{"compound": "ZrTe2", "space_group": "Pa-3", "method": "r2SCAN+D3(BJ)", "conventional cell volume (Z = 4) [Å³]": 361.1, "volume per atom [Å³]": 30.09}
{"compound": "LiAuIn2Se4", "space_group": "C2/m", "method": "r2SCAN+rVV10", "conventional cell volume [Å³]": 810.9, "number of formula units Z": 4}
{"compound": "GaVCGe", "space_group": "R3m", "method": "SevenNet-l3i5 (machine-learned potential)", "remark": "doubtful: it relaxed to a cell whose proportions differ from the given one's by over 8%", "conventional cell volume (hexagonal axes, Z = 3) [Å³]": 171.9}
{"compound": "UBi2O6", "space_group": "P-3m1", "method": "GGA-PBEsol", "conventional cell volume (Z = 1) [Å³]": 123.7, "volume per atom [Å³]": 13.74}
{"compound": "Tc4Rh3B2C2", "space_group": "Fmmm", "method": "r²SCAN", "conventional cell volume [Å³]": 495.4, "number of formula units Z": 4}
{"compound": "MnNi2Si", "space_group": "P4/mmm", "method": "GGA-PBEsol", "conventional cell volume [Å³]": 45.27, "number of formula units Z": 1}
{"compound": "KNaSb2S4", "space_group": "P2/c", "method": "r2SCAN+rVV10", "conventional cell volume [Å³]": 417.6, "number of formula units Z": 2, "volume per atom [Å³]": 26.10}
{"compound": "Rb2CaNiF6", "space_group": "Fm-3m", "method": "r2SCAN+U", "conventional cell volume (Z = 4) [Å³]": 614.4, "volume per atom [Å³]": 15.36}
{"compound": "icosahedral boron arsenide (B6As)", "method": "BLYP", "conventional cell volume (hexagonal axes, 42 atoms) [Å³]": 413.1, "volume per atom [Å³]": 9.836}
{"compound": "BeAl2C2", "space_group": "R3m", "method": "r²SCAN", "conventional cell volume (hexagonal axes) [Å³]": 151.2, "number of atoms in the cell": 15}
{"compound": "Ca3Tm2S5", "space_group": "R-3m", "method": "GGA-PBE", "conventional cell volume (hexagonal axes) [Å³]": 650.4, "number of atoms in the cell": 30}
{"compound": "PuPt3", "space_group": "P4/mmm", "method": "r²SCAN", "remark": "not the ground state", "conventional cell volume (4 atoms) [Å³]": 70.92}
{"compound": "AgSbTeO6", "space_group": "Pna21", "method": "r²SCAN", "conventional cell volume [Å³]": 450.4, "number of formula units Z": 4, "volume per atom [Å³]": 12.51}
{"compound": "Cd2GeSiN4", "space_group": "I-4", "method": "LDA", "conventional cell volume [Å³]": 192.5, "number of formula units Z": 2}
{"compound": "ScB3N4", "space_group": "C2/m", "method": "rev-vdW-DF2", "conventional cell volume (32 atoms) [Å³]": 279.2}
{"compound": "AgAlS2", "space_group": "P3m1", "method": "r²SCAN", "conventional cell volume (Z = 1) [Å³]": 73.40, "volume per atom [Å³]": 18.35}
{"compound": "Ta2Al3", "space_group": "I4/mmm", "method": "MACE-MPA-0 (machine-learned potential)", "conventional cell volume (Z = 2) [Å³]": 165.4, "volume per atom [Å³]": 16.54}
{"compound": "HgBr2", "space_group": "P-3m1", "method": "r2SCAN+rVV10", "conventional cell volume (Z = 1) [Å³]": 88.05}
{"compound": "Al3As2Sb", "space_group": "P3m1", "method": "r²SCAN", "conventional cell volume (12 atoms) [Å³]": 300.0}
{"compound": "ZrTi3Cu4", "space_group": "P4mm", "method": "GGA-PBEsol", "conventional cell volume [Å³]": 116.8, "number of atoms in the cell": 8}
{"compound": "CaPt3Si", "space_group": "I4mm", "method": "LDA", "conventional cell volume (10 atoms) [Å³]": 171.8}
{"compound": "diamond cubic Si", "space_group": "Fd-3m", "method": "LDA", "conventional cell volume (8 atoms) [Å³]": 158.6, "volume per atom [Å³]": 19.83}
{"compound": "CaCu2Sn2", "space_group": "P4/nmm", "method": "r2SCAN-L", "conventional cell volume (Z = 2) [Å³]": 212.9}
{"compound": "Tb4GaSbS9", "space_group": "Aea2", "method": "HSEsol", "conventional cell volume [Å³]": 2561, "number of formula units Z": 8}
{"compound": "Hf2CN", "space_group": "P63/mmc", "method": "r²SCAN", "conventional cell volume (Z = 2) [Å³]": 99.06, "volume per atom [Å³]": 12.38}
{"compound": "Y2ZnSi2", "space_group": "Immm", "method": "optB88-vdW", "conventional cell volume [Å³]": 203.7, "number of formula units Z": 2}
{"compound": "Ca3MgO4", "space_group": "Cmmm", "method": "r²SCAN", "conventional cell volume [Å³]": 203.4, "number of atoms in the cell": 16}
{"compound": "YSc3In2N6", "space_group": "P3m1", "method": "GGA-PBEsol", "conventional cell volume (12 atoms) [Å³]": 145.5, "volume per atom [Å³]": 12.13}
{"compound": "Be2PdO4", "space_group": "Cmmm", "method": "GGA-PBEsol", "conventional cell volume (Z = 2) [Å³]": 117.5}
{"compound": "Y3Pd4", "space_group": "R-3", "method": "r²SCAN", "conventional cell volume (hexagonal axes) [Å³]": 865.2, "number of formula units Z": 6}
{"compound": "Cu16CdZn7Si7PoTe32", "space_group": "P-42m", "method": "HSEsol", "conventional cell volume [Å³]": 1702, "number of atoms in the cell": 64}
{"compound": "MgZnSe2", "space_group": "Cm", "method": "GGA-PBE", "conventional cell volume [Å³]": 403.3, "number of atoms in the cell": 16}